Computed values

Q: What does DFT-HSE06 give for orthorhombic TaNb2Si6 (I2_12_12_1, No. 24) (ordering with I212121 symmetry, 67% of pairs unlike) (remark: doubtful: it includes the strain energy of another functional's geometry)?
A: The relative energy E_rel (reference: C222 ordering) is 0.075 meV atom⁻¹.